{"formula": "In3Zn4AgLa2", "sg": "P-4m2", "xc": "r²SCAN", "unit cell volume [Å³]": 223.8, "number of formula units Z": 1, "volume per atom [Å³]": 22.38}
{"formula": "V2O5 (vanadium pentoxide)", "sg": "C2/m", "xc": "r2SCAN+rVV10", "unit cell volume (28 atoms) [Å³]": 349.4}
{"formula": "Fe3VAs4", "sg": "Pm", "xc": "r²SCAN", "cell volume [Å³]": 117.4, "number of formula units Z": 1}
{"formula": "LaCaSi2", "sg": "Cmcm", "xc": "r2SCAN+D3(BJ)", "volume of the unit cell (16 atoms) [Å³]": 389.5}
{"formula": "Mg6Sb2PN", "sg": "Fm-3m", "xc": "r²SCAN", "volume of the unit cell [Å³]": 772.8, "number of atoms in the cell": 40, "volume per atom [Å³]": 19.32}
{"formula": "Cr2GdCsO8", "sg": "P-3m1", "xc": "r²SCAN", "conventional cell volume [Å³]": 240.8, "number of atoms in the cell": 12}
{"formula": "ZnNb2Si", "sg": "I4/mcm", "xc": "r²SCAN", "cell volume [Å³]": 505.9, "number of formula units Z": 8}
{"formula": "Ti3NbSi4", "sg": "Pm", "xc": "PET-OMAD-S (machine-learned potential)", "cell volume [Å³]": 117.2, "number of atoms in the cell": 8}
{"formula": "GaTeCl", "sg": "Pnnm", "xc": "HSE06+D3", "conventional cell volume (Z = 4) [Å³]": 333.0}
{"formula": "SnInS3", "sg": "C2/m", "xc": "rev-vdW-DF2", "volume of the conventional unit cell (20 atoms) [Å³]": 496.3}
{"formula": "TaAs (tantalum arsenide)", "sg": "I4_1md", "xc": "PBEsol", "cell volume V [Å³]": 136.6, "number of formula units Z": 4}
{"formula": "Zr3Ge2SiN8", "sg": "R3m", "xc": "r²SCAN", "cell volume (hexagonal axes, Z = 3) [Å³]": 490.0}
{"formula": "Mg3Ca2Sr", "sg": "P4/mmm", "xc": "r²SCAN", "cell volume (Z = 1) [Å³]": 199.2, "volume per atom [Å³]": 33.20}
{"formula": "ordered CdS0.5Se0.25Te0.25", "sg": "I-4", "xc": "r²SCAN", "unit cell volume [Å³]": 455.4, "number of atoms in the cell": 16}
{"formula": "PtSnS4", "sg": "P2/m", "xc": "SevenNet-0+D3(BJ) (machine-learned potential)", "unit cell volume (6 atoms) [Å³]": 117.1, "volume per atom [Å³]": 19.52}
{"formula": "Ca6SeTe2S3", "sg": "C2", "xc": "SOGGA11", "unit cell volume [Å³]": 654.5, "number of formula units Z": 2, "volume per atom [Å³]": 27.27}
{"formula": "GaCu3Mg4", "sg": "P4/mmm", "xc": "r²SCAN", "unit cell volume (8 atoms) [Å³]": 127.6}
{"formula": "GaAs (gallium arsenide)", "xc": "r²SCAN", "conventional cell volume [Å³]": 181.9, "number of formula units Z": 4}
{"formula": "TiMoN2", "sg": "P-6m2", "xc": "CHGNet 0.3.0 (machine-learned potential)", "unit-cell volume (Z = 1) [Å³]": 39.86}
{"formula": "Na2Mg2Si2O7", "sg": "P-31m", "xc": "TM", "cell volume (13 atoms) [Å³]": 138.3, "volume per atom [Å³]": 10.64}
{"formula": "NiZr2Si2", "sg": "Immm", "xc": "r2SCAN+rVV10", "unit cell volume (10 atoms) [Å³]": 158.4}
{"formula": "V2CrRh5", "sg": "Amm2", "xc": "r2SCAN+rVV10", "remark": "not the ground state", "volume of the conventional unit cell (Z = 2) [Å³]": 212.9}
{"formula": "Cu3AgAl4O8", "sg": "R-3m", "xc": "HSE06", "volume of the unit cell (hexagonal axes, Z = 3) [Å³]": 490.8, "volume per atom [Å³]": 10.22}
{"formula": "Ru2Nb2TaN5", "sg": "P3m1", "xc": "PBEsol", "volume of the unit cell [Å³]": 104.1, "number of atoms in the cell": 10}
{"formula": "Si5C3Ge2", "sg": "Imm2", "xc": "LDA", "unit cell volume (Z = 2) [Å³]": 260.8, "volume per atom [Å³]": 13.04}
{"formula": "Ba3GeO5", "sg": "P-43m", "xc": "r²SCAN", "conventional cell volume [Å³]": 172.8, "number of formula units Z": 1, "volume per atom [Å³]": 19.20}
{"formula": "Al2MoHf3", "sg": "P-3m1", "xc": "MACE-MPA-0 (machine-learned potential)", "unit cell volume [Å³]": 109.9, "number of atoms in the cell": 6}
{"formula": "AuSr2H3", "sg": "P-3m1", "xc": "r²SCAN", "unit cell volume [Å³]": 108.8, "number of formula units Z": 1}
{"formula": "SiC", "sg": "Imm2", "xc": "GFN1-xTB (tight binding)", "unit cell volume [Å³]": 139.0, "number of formula units Z": 6}
{"formula": "Ga4Se3Te3", "sg": "P2/m", "xc": "PBE+D3(BJ)", "unit-cell volume [Å³]": 234.3, "number of formula units Z": 1, "volume per atom [Å³]": 23.43}
{"formula": "PtZnS2", "sg": "R-3", "xc": "r2SCAN+rVV10", "unit cell volume (hexagonal axes) [Å³]": 1297, "number of atoms in the cell": 72}
{"formula": "InAuS2", "sg": "P-4m2", "xc": "PBEsol", "unit-cell volume (Z = 1) [Å³]": 94.34, "volume per atom [Å³]": 23.59}